Simulation summary

r²SCAN run on BaGaPdSr (space group R3m, no. 160) finished: unit cell volume (hexagonal axes, Z = 3) = 440.4 Å³, volume per atom = 36.70 Å³